Boltzmann equation in PET-MAD, on a structure that the potential relaxed and DFT didn't, with In's mass set to 70 gives indium tellurate (In2TeO6) [P4_2/mnm] (temperature: 300, mass of: In, mass: 70.0) a mean phonon thermal conductivity at 300 K from ML-potential Boltzmann transport with mass substitution on one element of 18.51 W/m-K, a largest principal value of the MLIP-BTE lattice thermal conductivity tensor at 300 K after mass substitution on one element of 18.80 W/m-K, a smallest principal value of the MLIP-based BTE lattice thermal conductivity tensor at 300 K with the mass of one element artificially altered of 17.93 W/m-K, a κL,max/κL,min at 300 K with the mass of one element altered (MLIP, BTE) of 1.05, an isotopically pure κ_lat at 300 K (orientational average, phonon BTE, machine-learned force field, mass substitution on one element) of 18.70 W/m-K and a mean frequency-normalised phonon broadening at 300 K from Boltzmann transport using an ML force field with one element's atomic mass artificially changed of 1.17 %.